orthorhombic HoZn<sub>2</sub> in No. 74
functional: r2SCAN meta-GGA
intrinsic resistivity at 300 K: 31.0 μΩ cm

cubic CaZnSn in No. 216
functional: DFT (PBEsol)
intrinsic resistivity at 300 K: 29.1 μΩ cm

hexagonal AgYZn<sub>4</sub> in No. 191
functional: DFT (PBEsol)
intrinsic resistivity at 300 K: 20.9 μΩ cm

orthorhombic MgPt<sub>2</sub>In in No. 63
functional: DFT (PBEsol)
intrinsic resistivity at 300 K: 5.8 μΩ cm